Simulation summary

DFT-r2SCAN predicts that Sr2O(CN2) [R-3m] (at 300 K) has a median free path (heat carriers) of 17 nm, a median speed (heat carriers) of 2.7 km/s and a median lifetime (heat carriers) of 6.3 ps.
DFT-HSE06 gives In2GeTe [I-42d, tetragonal] a calculated least direct gap of 0.41 eV and a calculated band gap with spin-orbit coupling of 0.23 eV.
r2SCAN+rVV10 gives ZnAgK2Cl5 [Cmc21, orthorhombic] a nearest neighbours (Zn–Cl) of 2.25 Å, a nearest neighbours (Ag–Cl) of 2.57 Å and a nearest neighbours (K–Cl) of 3.03 Å.
DFT-PBEsol predicts that IrNb7 [R-3m, rhombohedral] has a volume of 16.9 Å³/atom.
DFT-r2SCAN predicts that MoBa2O5 [Pna21, orthorhombic] (for T = 600 K) has a median free path (heat carriers) of 6.1 nm, a median speed (heat carriers) of 2.2 km/s and a median lifetime (heat carriers) of 2.9 ps.
r2SCAN+rVV10 predicts that BaZrBi2 [R-3m] has a colour CIELAB (L*) of 67, a colour CIELAB (a*) of -1, a colour CIELAB (b*) of -4 and a colour CIELAB (C*) of 4.
r2SCAN+U predicts that 6H-CrBaO3 has an electrons per atom (filled shells, Ba 5p) of 5.9, a band centre from the Fermi level (filled shells, Ba 5p) of -10.98 eV, an electrons per atom (filled shells, Cr 3d) of 4.0, a band centre from the Fermi level (filled shells, Cr 3d) of -3.32 eV, an electrons per atom (filled shells, O 2p) of 5.0 and a band centre from the Fermi level (filled shells, O 2p) of -3.03 eV.
DFT-r2SCAN gives In4Sc2O9 [P-3c1, trigonal] an electron density of states mass of 0.32 m_e, an effective density of conduction states at 300 K of 4.6e+18 per cm³, a distance to the next conduction band of 0.82 eV, a hole mass of 2.1 m_e, a hole density of states mass of 3.0 m_e and an effective density of valence states at 300 K of 1.3e+20 per cm³.
DFT-r2SCAN predicts that a BiSrBa3O6(11-20) slab [R-3, rhombohedral] (Ba2O termination above O) has a calculated gap at face of 0.77 eV.
DFT-r2SCAN predicts that Fe2CrAl [P4mm] has a mean Bader charge (Fe) of -0.88 e, a mean Bader charge (Cr) of 0.38 e and a mean Bader charge (Al) of 1.37 e.
DFT-r2SCAN gives NiTi3 [Cmcm, orthorhombic] a permittivity at 633 nm (ε1) of -1.5 and a permittivity at 633 nm (ε2) of 21.
DFT-HSE06 predicts that realgar (As4S4) [P21/c, monoclinic] has a calculated least direct gap of 2.68 eV.
DFT-r2SCAN predicts that BaGeN2 [I-42d, tetragonal] has a quadrupole coupling size (Ge) of 16.4 MHz, a highest NQR line (Ge) of 2.74 MHz, a field gradient Vzz (N) of 5.12 ×10²¹ V/m², a field gradient's asymmetry (N) of 0.09, a quadrupole coupling size (N) of 2.53 MHz and a highest NQR line (N) of 1.96 MHz.
DFT-r2SCAN predicts that La12Rh6In [Im-3] has an electrons per atom (filled shells, In 5s) of 1.3, a band centre from the Fermi level (filled shells, In 5s) of -5.16 eV, an electrons per atom (filled shells, In 5p) of 2.3 and a band centre from the Fermi level (filled shells, In 5p) of -1.07 eV.
r2SCAN+rVV10 shifted to the HSE06 gap predicts that C14H12N2O8 [P-1, triclinic] has an onset of direct absorption at 1 per μm of 3.47 eV, a calculated onset above band gap of 0.08 eV, an onset of direct absorption at 10 per μm of 4.41 eV, a direct absorption at 589 nm of 0.00 per μm and an efficiency of an ideal solar cell 0.5 μm thick by direct absorption of 1.2 %.
DFT-r2SCAN predicts that Sr2NH [R-3m, rhombohedral] has a bulk over shear modulus of 1.39, a longitudinal sound speed of 4.63 km/s, a transverse sound speed of 2.81 km/s, a mean sound speed of 3.10 km/s, a Debye temperature of 341 K and a minimum lattice thermal conductivity of 0.78 W/(m K).
DFT-r2SCAN gives the 121Sb Mössbauer spectrum of CrSbSe [P21/c] an isomer shift against InSb (Sb) of -0.96 mm/s, a quadrupole coupling (Sb) of -23.63 mm/s, a field gradient Vzz (Sb) of 53.9 ×10²¹ V/m² and a field gradient's asymmetry (Sb) of 0.15.
r2SCAN+rVV10 predicts that NpSm2Tl2S6 [C2/m, monoclinic] has a distance to the next valence band of its spin of 0.02 eV.
HSE06+D3 gives ZrS2Br2 [C2/m, monoclinic] (under biaxial strain of +2% in the (001) plane, other dimensions fixed) a mean distance to the nearest neighbour of 2.427 Å, a shortest distance from S to its first shell of neighbours of 2.038 Å and a longest distance from S to its first shell of neighbours of 2.038 Å.
HSE06+BSE predicts that MgBaS2O8 [R-3, rhombohedral] has a binding energy of the lowest direct exciton of 1.148 eV, an energy of the lowest bright exciton of 7.072 eV and a refractive index at 589 nm with excitons of 1.711.
DFT-PBEsol predicts that Mo2Hf3TiC3 [P3m1, trigonal] has a formation energy of -0.51 eV/atom.
DFT-r2SCAN predicts that Al2Fe3Si [P-3m1, trigonal] has a states at the Fermi level per eV per atom of its element (Fe 3d) of 0.77, a states at the Fermi level per eV per atom of its element (Al 3p) of 0.081 and a states at the Fermi level per eV per atom of its element (Si 3p) of 0.098.
DFT-r2SCAN gives Al3Pd2Y2 [C2/m, monoclinic] a resistivity times mean free path along worst axis of 28.1 ×10⁻¹⁶ Ω m².
DFT-r2SCAN predicts that Sc2Pd6Pt [Fmmm] has a states at the Fermi level per eV per atom of its element (Sc 3d) of 0.28, a states at the Fermi level per eV per atom of its element (Pd 4d) of 0.32 and a states at the Fermi level per eV per atom of its element (Pt 5d) of 0.34.
DFT-r2SCAN predicts that YKO2 [P63/mmc, hexagonal] has a volume of 16.0 Å³/atom.
DFT-PBEsol gives CuMoV2 [Fm-3m, cubic] a volume of 13.2 Å³/atom.
DFT-r2SCAN predicts that Ni2Sr3Ge4 [C2/m, monoclinic] has a mean Bader charge (Sr) of 1.39 e, a mean Bader charge (Ni) of -0.59 e and a mean Bader charge (Ge) of -0.75 e.
r2SCAN+rVV10 with HSE06 band edges predicts that orthorhombic SrHfO3 (010) on top of rhombohedral LaCuO2 (01-12) has a valence offset (film less substrate) of -0.483 eV and a conduction offset (film less substrate) of 1.44 eV.
r2SCAN+rVV10 shifted to the HSE06 gap predicts that CdS [P42/mnm, tetragonal] has a refractive index at long wavelengths of 2.24, an electronic permittivity of 5.02, a refractive index at 589 nm of 2.41, a birefringence at long wavelengths of 0.042, a birefringence at 589 nm of 0.054 and an onset of direct absorption at 1 per μm of 2.34 eV. Measurements on CdS (P63mc) find an electronic permittivity of 5.38. Measurements on CdS (greenockite, P63mc) find a refractive index of 2.506 (at 589 nm). Measurements on CdS (hexagonal, P63mc) find a size of the birefringence of 0.023 (at 589 nm).
DFT-r2SCAN gives Al3Ni4Ti [P4/mmm, tetragonal] a colour CIELAB (L*) of 75, a colour CIELAB (a*) of -2, a colour CIELAB (b*) of -2 and a colour CIELAB (C*) of 3.
DFT-r2SCAN gives InPd4Y2Ge3 [P-4m2, tetragonal] a shear modulus of 33.7 GPa, a Young's modulus of 92.3 GPa, a Poisson ratio of 0.37, a density of 8.19 g/cm³, a hydrostatic bulk modulus of 117 GPa and a universal anisotropy index of 0.38.
DFT-r2SCAN predicts that ZnCa2AsP [Cmc21, orthorhombic] has a bulk over shear modulus of 1.54, a longitudinal sound speed of 5.36 km/s, a transverse sound speed of 3.16 km/s, a mean sound speed of 3.50 km/s, a Debye temperature of 367 K and a minimum lattice thermal conductivity of 0.81 W/(m K).